DFT results

AgCa₂Cu₂ in C2/c, (010) surface plane, thickness t = 5.6 Å | r²SCAN (remark: doubtful) | near-Fermi-level density of states (DOS, window half-width ≈ 0.2 eV) 0.452 states/eV per atom
SrAu3Si2 in C2/m, (100) surface, 7.3 Å film | rev-vdW-DF2 | near-Fermi-level density of states (DOS, window half-width ≈ 0.2 eV) 0.373 states/eV per atom